Computed values

At the hybrid DFT (HSE06) level, Cs2NpBr6 in Fm-3m, no. 225 (remark: not the ground state) shows a total spin moment per formula unit of 3.00 μB.

According to HSE03, ErPdBi in F-43m, no. 216 (remark: other calculations of this phase find no net moment) has a magnetic moment of 3.01 μB/formula unit.

According to DFT (r2SCAN), SrAl2O4 in Pnma has a magnetic moment of 0.00 μB/formula unit.

At the DFT (r2SCAN) level, Ca2IrGaO6 in C2/m (remark: other calculations of this phase find no net moment) shows a magnetic moment of 2.0 μB/formula unit.